Computed values

crystal; space group; theory; remark; net moment [μB per formula unit]
MoPbF6; R-3m, no. 166; rev-vdW-DF2; another spin order may be lower; 2.0
Mo3NiSe8; R-3, no. 148; HSE; "doubtful; another spin order may be lower"; 4.01